Computed values

When AlCrO₄F (No. 19) is calculated with r2SCAN+rVV10, the total spin moment is 0.00 μB per formula unit.
We ran r2SCAN+rVV10 on Rb₃S₂F (No. 176) and found that its total spin moment per formula unit is 0.00 μB.
We ran GGA-PBE on LuAP perovskite and found that its net moment per formula unit is 0.00 μB.
When Rh2ZnIn (Fm-3m) is calculated with r2SCAN+rVV10, the total spin moment is 0.00 μB per formula unit.
When titanium(IV) carbonate (Ti(CO₃)₂) (No. 148) is calculated with r2SCAN+rVV10, the magnetic moment per formula unit is 0.00 μB.
We ran r²SCAN on ZrAuGa (No. 187) and found that its total magnetic moment is 0.00 μB per formula unit.
We ran r²SCAN on Sc₃CuZn₂N (No. 129) (remark: the magnetic order is undecided) and found that its net moment is 0.40 μB/formula unit.
When SnAs (P63/mmc) is calculated with r2SCAN+rVV10, the magnetic moment is 0.00 μB/formula unit.